Computed values

At the HSE06+BSE level, Cs2GeF2Cl4 (I4/mmm) (+3% biaxial strain in the (001) plane, other dimensions held) shows a binding energy of the lowest direct exciton of 1.946 eV, an energy of the lowest bright exciton of 3.425 eV and a refractive index at 589 nm with excitons of 1.708.

According to r2SCAN+D3(BJ), a sheet of BiIn2Sb3Te9 (Cm) (2 layers) has a cleavage energy of 0.3 J/m2.

According to GGA-PBEsol, Na3Ag2AuC6 (C2/m) has a mean electronic relative permittivity of 4.513 and a long-wavelength refractive index (mean over directions) of 2.124.

At the r²SCAN level, Fe5Ga3Sn2 (Cmcm) shows a resistivity times mean free path along worst axis of 22.3 ×10⁻¹⁶ Ω m² and a spin polarisation of current of 69 %.

According to r²SCAN, the La5Ru2Sn(110) surface (I4/mcm) (a half-occupied layer of La4Ru2 termination above Ru) has a surface energy of 0.9 J/m2.

At the r²SCAN level, Na2Ca2IrO6 (C2/m) shows a sizes of spin moments (with spin-orbit coupling, Ir) of 1.14 μB and a sizes of spin moments (with spin-orbit coupling, O) of 0.17 μB.

According to r2SCAN+rVV10, C4H10N16O8 (P-1) has an energy above hull of 557 meV/atom, a cohesive energy of 4.12 eV/atom and a density of 1.94 g/cm³.

According to r²SCAN, Sr2(CN2)Cl2 (C2/m) (T/K = 600) has a lattice thermal conductivity within one 100 nm grain (b) of 1.7 W/(m K).